Calculated properties

## Sc2ZrNi3 in Cmmm
r2SCAN meta-GGA results
cell volume (12 atoms): 191.2 Å³
volume per atom: 15.93 Å³

## Hf3Cu2 in I4/mmm
r2SCAN meta-GGA results
cell volume (10 atoms): 177.9 Å³

## alpha-ThSi2-type SrSi2
DFT (PBEsol) results
cell volume: 266.1 Å³
number of atoms in the cell: 12

## Mo4HfSiN2 in P-6m2
HSE12s results
cell volume: 107.4 Å³
number of formula units Z: 1

## Ag2ZnSiS4 in Pc
r2SCAN meta-GGA results
cell volume (16 atoms): 333.3 Å³
volume per atom: 20.83 Å³

## Mn3Pt in Pm-3n
SevenNet-0 (machine-learned potential) results
remark: not the ground state
cell volume: 114.9 Å³
number of formula units Z: 2

## rock-salt BaO in Fm-3m
r2SCAN meta-GGA results
cell volume: 170.4 Å³
number of atoms in the cell: 8

## HfGeSe in P4/nmm
r²SCAN+rVV10 results
cell volume (6 atoms): 111.8 Å³
volume per atom: 18.63 Å³

## antifluorite Li2Te in Fm-3m
PET-OMAD-S+D3(BJ) (machine-learned potential) results
cell volume: 249.5 Å³
number of formula units Z: 4

## CuAl2Se3I in Cm
r2SCAN meta-GGA results
cell volume: 355.5 Å³
number of atoms in the cell: 14

## LiHS in Ama2
PBE0 results
cell volume (Z = 4): 188.9 Å³

## Hg2ZnCd3S2Se4 in P1
DFT (PBEsol) results
remark: doubtful: it relaxed to a cell whose proportions differ from the given one's by over 8%
cell volume: 313.3 Å³
number of formula units Z: 1
volume per atom: 26.11 Å³

## LaAlN2 in I-42d
r²SCAN+rVV10 results
cell volume (Z = 4): 223.4 Å³

## Al48HfGe11O96 in C2/m
r2SCAN meta-GGA results
cell volume: 3104 Å³
number of formula units Z: 2

## NiCoAl in F-43m
PET-OMat-S (machine-learned potential) results
cell volume: 163.7 Å³
number of formula units Z: 4
volume per atom: 13.64 Å³

## La2NiIr4As3 in P-4m2
r2SCAN meta-GGA results
cell volume (Z = 1): 181.6 Å³

## RbK3ZnSb2 in P63/mmc
r²SCAN+rVV10 results
cell volume (14 atoms): 548.9 Å³

## CdBe2Te3 in Cc
r²SCAN+rVV10 results
cell volume (Z = 4): 623.8 Å³
volume per atom: 25.99 Å³

## ZnCo2Mn2O8 in C2
PBE+U results
cell volume (52 atoms): 590.7 Å³

## OsCl5 in C2/m
r2SCAN meta-GGA results
cell volume: 646.3 Å³
number of atoms in the cell: 24
volume per atom: 26.93 Å³

## VMo5Ge2 in P-4m2
DFT (PBEsol) results
cell volume: 115.8 Å³
number of formula units Z: 1

## YGaN2 in P-4m2
optB88-vdW results
cell volume (4 atoms): 60.15 Å³

## ordered MgS0.5Te0.5 in R3m
PET-OMat-S (machine-learned potential) results
cell volume (hexagonal axes): 340.6 Å³
number of atoms in the cell: 12

## zinc-blende CdS
r2SCAN meta-GGA results
cell volume: 204.0 Å³
number of atoms in the cell: 8
volume per atom: 25.50 Å³